Task: estimate the DFT-r2SCAN result for HoZn2 (Imma).
Answer: plasma energy 4.3 eV, root mean square Fermi speed 0.52 ×10⁶ m/s, states of both spins at Fermi level 0.49 per eV per atom, electron phonon coupling lambda 0.45, transport electron phonon coupling 0.48 and phonon energy below which half of the transport coupling lies 11 meV